First-principles data

Compound	Space group	System	Method	Remark	Substitution energy E<sub>sub</sub> [eV]
tetragonal Pt<sub>3</sub>Al	P4/mbm	vanadium atom occupying a platinum lattice site (site 1 of 3), 1 in 24	DFT-r2SCAN	doubtful: the cell's symmetry or starting geometry may have kept it from a lower structure	0.05
C2 Ca1 Rh1 Ru1	I-4m2	palladium atom occupying a ruthenium lattice site, 1 in 5	DFT-r2SCAN	-	0.65